Computed values

With r2SCAN+rVV10, we obtain for NaGaTe2 (I4/mcm) a centroid of the Na-projected phonon DOS of 98 cm^-1, a centroid of the Ga-projected phonon DOS of 160 cm^-1 and a centroid of the Te-projected phonon DOS of 96 cm^-1.
Calculations on Th2Mn2In (Cmmm) with r2SCAN yield a net spin moment of 1.3 Bohr magnetons per atom.